Cr23C6 (No. 225), Mn(Cr) (3-fold site), 1 of 23 replaced by optB88-vdW (remark: doubtful: it includes the strain energy of another functional's geometry) => substitution energy -0.09 eV
GeSi7 (No. 166), Mg(Si) (next to 6 Si), 1 of 28 replaced by optB88-vdW => density of states within about 0.4 eV of the Fermi level 0.491 states/eV per atom